Computed values

With DFT (r2SCAN), we obtain for Y3MgRh2 [P4/mmm, no. 123] a states at the Fermi level per eV per atom of its element (Y 4d) of 0.55 and a states at the Fermi level per eV per atom of its element (Rh 4d) of 0.48.
Calculations on orthorhombic LaInO3 [Pnma, no. 62] with DFT (r2SCAN) yield a strongest infrared line of 342 cm-1, a strongest infrared line's intensity of 718 km/mol, a total infrared intensity of 4158 km/mol and a highest polar longitudinal frequency of 609 cm-1.
With DFT (PBEsol), we obtain for ordered YPd2Sn0.5Si1.5 [Amm2, no. 38] a bulk modulus of 131 GPa.
Calculations on SrFeN2 [P-1, no. 2] with DFT (r2SCAN) yield a shear modulus of 25.7 GPa, a Young's modulus of 69.8 GPa, a Poisson ratio of 0.36, a density of 4.96 g/cm³, a hydrostatic bulk modulus of 72.4 GPa and a universal anisotropy index of 5.3.
Calculations on CoSn2O5 [Cmcm, no. 63] with r²SCAN+U shifted to the HSE06 gap yield a theoretical onset above band gap of 1.17 eV, an onset of direct absorption at 10 per μm of 4.54 eV, a direct absorption at 589 nm of 0.00 per μm and an efficiency of an ideal solar cell 0.5 μm thick by direct absorption of 3.7 %.
With DFT (r2SCAN), we obtain for Rh2TeO6 (100) [P4_2/mnm, no. 136] (terminated by 3 O over Rh2Te) a surface energy of 1.52 J/m2.
Calculations on the (11-20) surface of CuPbF6 [R-3] (10.8 Å film) with DFT-LDA (remark: doubtful: a missing or small moment may come from starting with too little spin, or none) yield a density of states within about 0.2 eV of the Fermi level of 0.586 states/eV per atom and a largest spin moment on one atom of 0.000 μB.
With r²SCAN+rVV10, we obtain for Cu2CdSnTeSe3 [Cm, no. 8] an elastic constant (C44) of 28.1 GPa, an elastic constant (C55) of 29.6 GPa, an elastic constant (C66) of 12.3 GPa, an elastic constant (C15) of 0.1 GPa, an elastic constant (C25) of 0.3 GPa and an elastic constant (C35) of 0.3 GPa.